r²SCAN+U+rVV10, with HSE06's ε∞ run on Gd2O15W4 (P-1, no. 2) finished: highest Γ-point phonon frequency including LO–TO splitting = 994 cm-1, combined spectral width of the hyperbolic regions = 606 cm-1